Calculated properties

L21 ScCo2Sn, u: 6.9, double counting: fixed, bands: pbesol, kelvin: 600 by PBEsol+DMFT at 600 K with U = 6.9 eV and a fixed double counting, paramagnetic => DMFT bandgap E_g in the PM phase 0.0 eV, m*/m_band (DMFT) 2.06, DMFT electronic specific heat coefficient per formula unit 38.0 mJ/(mol K²), largest long-lived local moment along one axis in paramagnetic DMFT 0.50 Bohr magnetons, maximum DMFT instantaneous local moment √⟨m_z²⟩ 1.44 Bohr magnetons
tetragonal Co4Ni4Pt in I4/mmm, double counting: fixed, bands: r2scan, kelvin: 600 by r2SCAN+DMFT at 600 K with a fixed double counting, paramagnetic => DMFT bandgap E_g in the PM phase 0.0 eV, largest long-lived local moment along one axis in paramagnetic DMFT 0.93 Bohr magnetons, maximum DMFT instantaneous local moment √⟨m_z²⟩ 1.63 Bohr magnetons
Fe2NiB in Pnma, j: 0.4, double counting: fixed, bands: pbesol, kelvin: 600 by PBEsol+DMFT at 600 K with J = 0.4 eV and a fixed double counting, paramagnetic => DMFT bandgap E_g in the PM phase 0.0 eV, m*/m_band (DMFT) 1.59, DMFT electronic specific heat coefficient per formula unit 30.3 mJ/(mol K²), largest long-lived local moment along one axis in paramagnetic DMFT 0.50 Bohr magnetons, maximum DMFT instantaneous local moment √⟨m_z²⟩ 1.71 Bohr magnetons
cubic V4BS8 in F-43m, double counting: fixed, bands: pbesol, kelvin: 600 by PBEsol+DMFT at 600 K with a fixed double counting, paramagnetic => DMFT bandgap E_g in the PM phase 0.0 eV, m*/m_band (DMFT) 1.90, DMFT electronic specific heat coefficient per formula unit 37.6 mJ/(mol K²), largest long-lived local moment along one axis in paramagnetic DMFT 0.73 Bohr magnetons, maximum DMFT instantaneous local moment √⟨m_z²⟩ 1.94 Bohr magnetons
orthorhombic LuNiGa in Pnma by PBEsol+DMFT at 600 K with a fixed double counting, paramagnetic => DMFT bandgap E_g in the PM phase 0.0 eV, m*/m_band (DMFT) 1.09, DMFT electronic specific heat coefficient per formula unit 4.4 mJ/(mol K²), maximum DMFT instantaneous local moment √⟨m_z²⟩ 1.01 Bohr magnetons, largest long-lived local moment along one axis in paramagnetic DMFT 0.04 Bohr magnetons
trigonal Li2Fe3ScTe6 in P-31m, double counting: fixed, bands: pbesol, kelvin: 600 by PBEsol+DMFT at 600 K with a fixed double counting, paramagnetic => DMFT bandgap E_g in the PM phase 0.0 eV, largest long-lived local moment along one axis in paramagnetic DMFT 2.93 Bohr magnetons, maximum DMFT instantaneous local moment √⟨m_z²⟩ 3.05 Bohr magnetons
tetragonal VFeCo4Ga2 in P4/mmm, double counting: fixed, bands: r2scan, kelvin: 600 by r2SCAN+DMFT at 600 K with a fixed double counting, paramagnetic => DMFT bandgap E_g in the PM phase 0.0 eV, long-time local moment from DMFT 2.58 Bohr magnetons, instantaneous local moment (DFT+DMFT) 2.789 Bohr magnetons
orthorhombic Hf3Fe2Si3 in Cmcm, double counting: fixed, bands: r2scan, kelvin: 600 by r2SCAN+DMFT at 600 K with a fixed double counting, paramagnetic => DMFT bandgap E_g in the PM phase 0.0 eV, m*/m_band (DMFT) 1.19, DMFT electronic specific heat coefficient per formula unit 15.7 mJ/(mol K²), largest long-lived local moment along one axis in paramagnetic DMFT 0.21 Bohr magnetons, maximum DMFT instantaneous local moment √⟨m_z²⟩ 1.68 Bohr magnetons
monoclinic FePdAs3Se in P21, double counting: fixed, bands: r2scan, kelvin: 600 by r2SCAN+DMFT at 600 K with a fixed double counting, paramagnetic => DMFT bandgap E_g in the PM phase 0.0 eV, m*/m_band (DMFT) 1.21, DMFT electronic specific heat coefficient per formula unit 7.8 mJ/(mol K²), largest long-lived local moment along one axis in paramagnetic DMFT 0.25 Bohr magnetons, maximum DMFT instantaneous local moment √⟨m_z²⟩ 1.59 Bohr magnetons
cubic FePtAl2 in Fm-3m, double counting: fixed, bands: pbesol, kelvin: 600 by PBEsol+DMFT at 600 K with a fixed double counting, paramagnetic => DMFT bandgap E_g in the PM phase 0.0 eV, m*/m_band (DMFT) 2.00, DMFT electronic specific heat coefficient per formula unit 7.6 mJ/(mol K²), largest long-lived local moment along one axis in paramagnetic DMFT 0.60 Bohr magnetons, maximum DMFT instantaneous local moment √⟨m_z²⟩ 1.71 Bohr magnetons
cubic Mn20Al3C6 in Fm-3m, double counting: fixed, bands: r2scan, kelvin: 600 by r2SCAN+DMFT at 600 K with a fixed double counting, paramagnetic => DMFT bandgap E_g in the PM phase 0.0 eV, largest long-lived local moment along one axis in paramagnetic DMFT 1.21 Bohr magnetons, maximum DMFT instantaneous local moment √⟨m_z²⟩ 2.32 Bohr magnetons
cubic Ni3SiH in Pm-3m, double counting: fixed, bands: r2scan, kelvin: 600 by r2SCAN+DMFT at 600 K with a fixed double counting, paramagnetic => DMFT bandgap E_g in the PM phase 0.0 eV, m*/m_band (DMFT) 1.25, DMFT electronic specific heat coefficient per formula unit 9.5 mJ/(mol K²), largest long-lived local moment along one axis in paramagnetic DMFT 0.05 Bohr magnetons, maximum DMFT instantaneous local moment √⟨m_z²⟩ 0.95 Bohr magnetons
cubic V6AsP in F4132, double counting: fixed, bands: pbesol, kelvin: 600 by PBEsol+DMFT at 600 K with a fixed double counting, paramagnetic => DMFT bandgap E_g in the PM phase 0.0 eV, m*/m_band (DMFT) 1.20, DMFT electronic specific heat coefficient per formula unit 10.4 mJ/(mol K²), largest long-lived local moment along one axis in paramagnetic DMFT 0.10 Bohr magnetons, maximum DMFT instantaneous local moment √⟨m_z²⟩ 1.84 Bohr magnetons
tetragonal Mo2FeB2 in P4/mbm by PBEsol+DMFT at 600 K with a fixed double counting, paramagnetic => DMFT bandgap E_g in the PM phase 0.0 eV, maximum DMFT instantaneous local moment √⟨m_z²⟩ 2.22 Bohr magnetons, largest long-lived local moment along one axis in paramagnetic DMFT 1.64 Bohr magnetons